Simulation summary

r2SCAN gives L12 LaSn3 in Pm-3m a temperature coefficient of resistivity at room temperature of 0.34 % per K, a specific electrical resistance at 77 K of 6.0 μΩ cm, a lowest 8 nm nanowire resistivity among the three axes at room temperature of 39 μΩ cm, an electronic mean free path λ at room temperature weighted by contribution to the current of 4.0 nm, a Drude scattering time τ at room temperature of 3.5 fs and an electronic contribution to the thermal conductivity at room temperature (Wiedemann–Franz law) of 28 W/m-K. r2SCAN predicts that cubic SrPdSi (strontium palladium silicide) in P213 has a temperature coefficient of resistivity at room temperature of 0.37 % per K, a specific electrical resistance at 77 K of 4.5 μΩ cm, a lowest 8 nm nanowire resistivity among the three axes at room temperature of 68 μΩ cm, an electronic mean free path λ at room temperature weighted by contribution to the current of 15 nm, a Drude scattering time τ at room temperature of 26 fs and an electronic contribution to the thermal conductivity at room temperature (Wiedemann–Franz law) of 25 W/m-K. r2SCAN gives orthorhombic La3Mg2Ag3In intermetallic in Amm2 a temperature coefficient of resistivity at room temperature of 0.34 % per K, a specific electrical resistance at 77 K of 19 μΩ cm, a lowest 8 nm nanowire resistivity among the three axes at room temperature of 60 μΩ cm, an electronic mean free path λ at room temperature weighted by contribution to the current of 2.3 nm, a Drude scattering time τ at room temperature of 6.2 fs and an electronic contribution to the thermal conductivity at room temperature (Wiedemann–Franz law) of 8.4 W/m-K. r2SCAN predicts that cubic YCd3 intermetallic in Fm-3m has a temperature coefficient of resistivity at room temperature of 0.34 % per K, a specific electrical resistance at 77 K of 3.1 μΩ cm, a lowest 8 nm nanowire resistivity among the three axes at room temperature of 27 μΩ cm, an electronic mean free path λ at room temperature weighted by contribution to the current of 11 nm, a Drude scattering time τ at room temperature of 12 fs and an electronic contribution to the thermal conductivity at room temperature (Wiedemann–Franz law) of 50 W/m-K. r2SCAN predicts that monoclinic NiCu3 intermetallic in C2/m has a temperature coefficient of resistivity at room temperature of 0.37 % per K, a specific electrical resistance at 77 K of 0.35 μΩ cm, a lowest 8 nm nanowire resistivity among the three axes at room temperature of 11 μΩ cm, an electronic mean free path λ at room temperature weighted by contribution to the current of 30 nm, a Drude scattering time τ at room temperature of 45 fs and an electronic contribution to the thermal conductivity at room temperature (Wiedemann–Franz law) of 260 W/m-K.